Computed values

Ga5Pt3Si (C2/c) was studied in DFT (r2SCAN), where its C46 equals 0.8 GPa.
Within r2SCAN+rVV10, Rh2Ba8F (C2/m) is found to have a C11 of 21.1 GPa, a C12 of 3.8 GPa, a C13 of 1.9 GPa, a C22 of 21.4 GPa, a C23 of 8.2 GPa and a C33 of 19.6 GPa.
ZnPd2Sc (I4/mmm) was studied in DFT (r2SCAN), where its C11 equals 177 GPa, its C12 equals 122 GPa, its C13 equals 119 GPa, its C33 equals 183 GPa, its C44 equals 70.6 GPa and its C66 equals 89.2 GPa.
Within r2SCAN+rVV10, YPSe3S (P-1) is found to have a C11 of 65.7 GPa, a C12 of 8.3 GPa, a C13 of 13.4 GPa, a C22 of 57.2 GPa, a C23 of 7.8 GPa and a C33 of 21.5 GPa.
SnGaNi (F-43m) was studied in DFT (r2SCAN), where its C11 equals 169 GPa, its C12 equals 79.2 GPa and its C44 equals 47.4 GPa.
Sr2FeCO3F5 (P21/c) was studied in r2SCAN+U, where its C46 equals 1.2 GPa.
Within DFT (r2SCAN), TaHfY2N4 (P2/m) is found to have a C46 of 28.5 GPa.
NiCeRbS3 (Cmcm) was studied in r2SCAN+rVV10, where its C44 equals 9.4 GPa, its C55 equals 30.2 GPa and its C66 equals 20.7 GPa.
Within DFT (r2SCAN), Yb(CH3ON)2(HCO2)3 (C2) is found to have a C11 of 81.6 GPa, a C12 of 32.9 GPa, a C13 of 29.0 GPa, a C22 of 46.0 GPa, a C23 of 26.3 GPa and a C33 of 65.8 GPa.
Within DFT (r2SCAN), NbHfSi2As2 (P4mm) is found to have a C11 of 266 GPa, a C12 of 87.2 GPa, a C13 of 76.7 GPa, a C33 of 301 GPa, a C44 of 76.3 GPa and a C66 of 142 GPa.
Within DFT (r2SCAN), SnFeW (F-43m) is found to have a C11 of 365 GPa, a C12 of 122 GPa and a C44 of 66.0 GPa.
CsLa(CO3)2 (C2/c) was studied in DFT (r2SCAN), where its C44 equals 11.7 GPa, its C55 equals 17.3 GPa, its C66 equals 56.2 GPa, its C15 equals 7.0 GPa, its C25 equals -0.5 GPa and its C35 equals 9.7 GPa.